Fe₂PtNi (space group Pmmm)
functional: EAM (force field)
conventional cell volume (Z = 1): 47.31 Å³
volume per atom: 11.83 Å³

cubic perovskite CsVF₃
functional: DFT (r2SCAN)
conventional cell volume: 77.66 Å³
number of formula units Z: 1

LiRh2Mg (space group Fm-3m)
functional: GAM
conventional cell volume: 233.3 Å³
number of atoms in the cell: 16

MgCd3Ga5 (space group Fmm2)
functional: vdW-DF3-opt2
conventional cell volume: 712.6 Å³
number of atoms in the cell: 36

ZrTiCo2Bi2 (space group P-4m2)
functional: BLYP
conventional cell volume (6 atoms): 121.2 Å³
volume per atom: 20.21 Å³

Zn₂SiGeP₃Sb (space group P1)
functional: PET-OMat-S (machine-learned potential)
conventional cell volume: 175.2 Å³
number of formula units Z: 1
volume per atom: 21.90 Å³

MnFeCo₂ (space group Fm3̄m)
functional: DFT (r2SCAN)
conventional cell volume (Z = 4): 183.7 Å³
volume per atom: 11.48 Å³

NbS2 (space group Pa-3)
functional: DFT (LDA)
conventional cell volume (Z = 4): 213.5 Å³
volume per atom: 17.79 Å³